Calculated properties

Q: What does r²SCAN give for Y3MgRu (Fmmm)?
A: The energy above hull is 30 meV/atom, the cohesive energy is 4.30 eV/atom, the states at Fermi level is 0.93 per eV per atom, the unenhanced Sommerfeld coefficient is 10.95 mJ/(mol K²) and the density is 4.97 g/cm³.